compound; symmetry; method; result
Li15Au4; I-43d; r2SCAN meta-GGA; "unit cell volume 1246 Å³; number of atoms in the cell 76; volume per atom 16.39 Å³"
Eu2PBr; R-3m; DFT (PBEsol); cell volume V (hexagonal axes, 12 atoms) 318.5 Å³
CsAgF5; P21; r2SCAN meta-GGA; "unit cell volume 254.5 Å³; number of formula units Z 2; volume per atom 18.18 Å³"
Fe2Rh8PtAuGa4; I4/mmm; PET-OMat-S (machine-learned potential); conventional cell volume (32 atoms) 457.6 Å³